{"formula": "Sc₈Ni₂In", "sg": "C2/m, monoclinic", "xc": "DFT (r2SCAN)", "site moments (Ni) [μB]": 0.08, "site moments (In) [μB]": -0.04}